Calculated properties

When Sr3In2P4 (space group Pnnm) (temperature: 600, bands: hse06, carriers: electrons, doping: 19) is calculated with r2SCAN's bands fitted to HSE06's (with spin-orbit coupling), the SOC-included HSE06 gap of the input bands is 1.33 eV.
We ran r2SCAN's bands fitted to HSE06's (with spin-orbit coupling) on Cu2BeSnTe4 (space group I-4) and found that its SOC-included HSE06 gap of the input bands is 0.70 eV.